DFT results

Compound, Symmetry, System, Method, Median mean free path Λ of thermal energy carriers [nm], κ-weighted median phonon speed [km/s], Median relaxation time τ of the heat carriers [ps]
SrMgTe2, R-3m, at 300 K, r²SCAN+rVV10, 11, 1.8, 6.2
yttrium heptatantalate, #188, 300 K, r²SCAN, 12, 2.7, 4.3
AcOCl, P4/nmm, at 600 K, r²SCAN, 6.8, 2.1, 4.2
Ba₄Ga₆O₁₂S, #217, 300 K, r²SCAN, 19, 2.0, 7.3
Ag₂Ga₂GeO₆, #12, 300 K, r²SCAN, 65, 3.9, 19
SrGeS₂, #26, 300 K, r²SCAN, 17, 2.4, 6.3
BaSrMgSi₂O₇, #4, 300 K, r²SCAN, 31, 2.8, 11
silver gallium selenide AgGa₅Se₈, #5, 300 K, r²SCAN, 81, 1.8, 38
calcium manganese ruthenium oxide CaMnRuO₆, #149, 300 K, r²SCAN+U, 21, 3.2, 5.9
bismuth titanium oxide Bi₂TiO₅, #36, 300 K, r²SCAN, 5.4, 1.9, 3.5
Mg2CoV2O8, Cmce, at 300 K, r²SCAN+U, 47, 3.8, 12
Sr₄P₂Te, #227, 300 K, r²SCAN+rVV10, 29, 1.8, 15
CaRuO4, Pbcn, at 600 K, r²SCAN, 3.0, 2.2, 1.4
sodium indium tungstate, #13, 600 K, r²SCAN, 7.8, 2.1, 3.7
nickel scandium oxide Ni₂Sc₂O₇, #227, 600 K, r²SCAN+U, 33, 5.0, 5.5
mayenite electride (Ca₆Al₇O₁₆), -, 600 K, r²SCAN, 37, 4.3, 5.5
manganese scandium oxide MnSc₂O₄, #227, 600 K, r²SCAN+U, 43, 3.8, 11
Ba₃CoSb₂O₉, #164, 300 K, r²SCAN+U, 33, 3.1, 8.7
barium yttrium indium selenide Ba₂YInSe₅, #36, 600 K, r²SCAN+rVV10, 11, 1.7, 5.9
clinopyroxene CaMnSi₂O₆, -, 300 K, r²SCAN+U, 14, 3.6, 4.1
Rb3K5H8, R-3m, at 300 K, r²SCAN, 23, 1.8, 11
NaHoSe2, R-3m, at 600 K, r²SCAN+rVV10, 8.9, 1.8, 5.4
Y2FeAlO6, P21/c, at 600 K, r²SCAN+U, 25, 4.0, 5.0
Li2GeO3, Cmc21, at 300 K, r²SCAN, 50, 3.3, 15
nickel orthotellurate, #146, 300 K, r²SCAN+U, 64, 3.6, 16
potassium platinum selenide KPt₂Se₃, #166, 300 K, r²SCAN+rVV10, 64, 1.7, 34
CaFe2O4-type BaDy₂S₄, -, 600 K, r²SCAN+rVV10, 21, 2.3, 8.8
strontium gadolinium oxide Sr₂GdO₄, #55, 300 K, r²SCAN, 24, 2.5, 8.8